DFT results

At the r2SCAN+rVV10 level, orthorhombic F4 Li2 O1 Ti1 (Pnma) shows a formation energy of -3.4 eV per atom.
According to r²SCAN, orthorhombic Pt2 Sr2 Zn1 (Immm) has a states at the Fermi level of 0.43 per eV per atom.
According to r2SCAN+rVV10 with HSE06 band edges, tin (100)/calcium zirconate (001) has an electron barrier of 1.62 eV.
According to PET-MAD (a learned potential that was trained on r2SCAN), at its own relaxed structure and not DFT's, Lu5Si3 (P63/mcm) has a formation energy of -0.8 eV per atom.